FeGaGe₂ [P3̄m1] was studied in r2SCAN (remark: the magnetic order is undecided), where its net magnetic moment equals 2.25 μB/formula unit.

antiperovskite Ce₃AlN was studied in r2SCAN (remark: the magnetic order is undecided), where its net magnetic moment equals 0.00 μB/formula unit.

Within PBEsol, Ti₃VO₈ [Immm] (remark: another spin order may be lower) is found to have a net magnetic moment of 1.00 μB/formula unit.

Within LDA+U, CsVI₃ [P6₃/mmc] (remark: not the ground state) is found to have a net magnetic moment of 3.0 μB/formula unit.